{"compound": "MnNiPd3", "space_group": "Cmcm, No. 63", "method": "r2SCAN", "plasma energy ħω_p [eV]": 3.35, "root-mean-square Fermi velocity [×10⁵ m/s]": 3.33, "ρ0 × λ [×10⁻¹⁶ Ω m²]": 16.7, "smallest intraband plasma frequency [eV]": 2.30, "ωp,max [eV]": 3.96, "resistivity scaling figure of merit ρλ for the best axis [×10⁻¹⁶ Ω m²]": 11.8}
{"compound": "SrCd2Sb2", "space_group": "P-3m1, No. 164", "method": "r2SCAN+rVV10", "effective mass of electrons in the (001) plane [m_e]": 0.095, "electron effective mass along c [m_e]": 2.3}
{"compound": "K2TlAsCl6", "space_group": "R3", "system": "-0.8% biaxial strain in the (11-20) plane", "method": "MACE-MPA-0 (machine-learned potential)", "remark": "without LO-TO splitting", "ω_max(Γ) [cm⁻¹]": 249}
{"compound": "ZrMnGe", "space_group": "Pnma, No. 62", "method": "r2SCAN", "plasma energy ħω_p [eV]": 1.42, "root-mean-square Fermi velocity [×10⁵ m/s]": 2.31, "ρ0 × λ [×10⁻¹⁶ Ω m²]": 58.0, "smallest intraband plasma frequency [eV]": 1.11, "ωp,max [eV]": 1.69, "resistivity scaling figure of merit ρλ for the best axis [×10⁻¹⁶ Ω m²]": 43.1}
{"compound": "Zr4Pt2In5", "space_group": "P2/m", "method": "r2SCAN", "plasma energy ħω_p [eV]": 2.99, "root-mean-square Fermi velocity [×10⁵ m/s]": 3.87, "ρ0 × λ [×10⁻¹⁶ Ω m²]": 24.4, "smallest intraband plasma frequency [eV]": 2.20, "ωp,max [eV]": 3.93, "resistivity scaling figure of merit ρλ for the best axis [×10⁻¹⁶ Ω m²]": 16.2}
{"compound": "AgMgGaSe3", "space_group": "Cm, No. 8", "method": "r2SCAN+rVV10", "DOS effective mass md* of the conduction band [m_e]": 0.15, "effective density of states in the conduction band at 300 K [cm^-3]": 1.5e+18, "ΔE to next CB [eV]": 1.95, "valence-band hole effective mass [m_e]": 0.81, "density-of-states mass md* for holes [m_e]": 1.9, "effective DOS Nv (T = 300 K) [cm^-3]": 6.3e+19}
{"compound": "BiNi2BP2O10", "space_group": "P2_1/m, No. 11", "method": "r2SCAN+U", "net spin moment [μ_B/atom]": 0.00}
{"compound": "Rb2NaAs", "space_group": "P6_3/mmc, No. 194", "system": "Te(As) defect, sublattice concentration 1/8", "method": "r2SCAN", "substitution energy [eV]": -1.13}
{"compound": "Hg2Mn6S7Se", "space_group": "P3m1, No. 156", "method": "MACE-MPA-0 (machine-learned potential)", "remark": "not the ground state", "lowest zone-centre optic mode frequency (negative when imaginary) [cm⁻¹]": 16.30}
{"compound": "La2MgIr4As3", "space_group": "P-4m2, No. 115", "method": "r2SCAN", "density of states at the Fermi level with spin-orbit coupling [per eV per atom]": 0.34}
{"compound": "Cs2CuNbTe4", "space_group": "Fddd, No. 70", "method": "r2SCAN+rVV10", "formation energy relative to the convex hull [meV per atom]": 5, "E_coh [eV per atom]": 3.63, "ρ [g/cm³]": 5.00, "formation enthalpy with spin-orbit coupling [eV per atom]": -0.813}
{"compound": "TiN(001) in contact with BN(0001) (layered boron nitride structure)", "method": "r2SCAN+rVV10", "remark": "this method failed its lab check", "work of separation W_sep [J/m2]": 0.51, "min(W_sep, 2γ_metal) [J/m2]": 0.51, "angle of contact [°]": 136}
{"compound": "KCaMoCl6", "space_group": "P-31c, No. 163", "method": "r2SCAN+U+rVV10", "effective mass of electrons in the (001) plane [m_e]": 16, "electron effective mass along c [m_e]": 38}
{"compound": "BaMgZrSe4", "space_group": "P4/nbm", "method": "PBEsol", "lowest zone-centre optic mode frequency (negative when imaginary) [cm⁻¹]": 32.45, "relative permittivity εr (electronic contribution, averaged over directions)": 5.485, "mean long-wavelength refractive index": 2.342, "birefringence Δn (ne − no)": -0.086}
{"compound": "RbNp2Cl6", "space_group": "P-1, No. 2", "method": "r2SCAN+rVV10", "atomic volume [Å^3/atom]": 30.7}
{"compound": "ZnPt2Si2", "space_group": "C2/m, No. 12", "method": "WC", "electronic density of states near the Fermi level (within about 0.2 eV) [states/eV per atom]": 0.289, "direction-averaged Drude plasma frequency [eV]": 4.417, "direction-averaged ρλ [10⁻¹⁶ Ω m²]": 17.16}
{"compound": "BaNpVO6", "space_group": "P312, No. 149", "method": "r2SCAN", "net magnetization [T]": 0.16}
{"compound": "Rb2CuCl3F", "space_group": "Amm2, No. 38", "method": "r2SCAN+U+rVV10", "formation energy relative to the convex hull [meV per atom]": 52, "ρ [g/cm³]": 3.11}
{"compound": "Yb3Pt4", "space_group": "R-3, No. 148", "system": "V(Pt)[0] defect (site 2 of 3), 28-atom cell, Yb-rich growth conditions", "method": "TPSS", "remark": "doubtful: it includes the strain energy of another functional's geometry", "defect formation energy [eV]": -0.39}
{"compound": "TiV2C2", "space_group": "R-3m", "method": "r2SCAN", "maximum phonon frequency ω_max at the Gamma point (no NAC) [cm⁻¹]": 672, "lowest optical phonon frequency [cm⁻¹]": 158, "phonon ω_rms [cm⁻¹]": 439}
{"compound": "LiAuBr4", "space_group": "P2_1/c, No. 14", "method": "r2SCAN+rVV10", "NN Au–Br separation [Å]": 2.46, "NN Li–Br separation [Å]": 2.75}
{"compound": "Fr2Ti2O5", "space_group": "C2/m, No. 12", "system": "for T = 300 K", "method": "r2SCAN+U", "median group velocity of heat-carrying phonons along the direction of highest thermal conductivity [km/s]": 1.5, "median τph (heat carriers, highest-κ direction) [ps]": 4.8}
{"compound": "Os(10-10) deposited on NbBO4(110)", "method": "r2SCAN+rVV10 with HSE06 band edges", "remark": "this method failed a lab check: a barrier's change between two metals on one substrate", "Schottky barrier Φn [eV]": 0.49, "Schottky barrier Φp [eV]": 3.81}
{"compound": "Rb3B6O10Br", "space_group": "R3m, No. 160", "method": "r2SCAN", "NN B–O separation [Å]": 1.36, "NN Rb–O separation [Å]": 2.88, "NN Rb–Br separation [Å]": 3.37}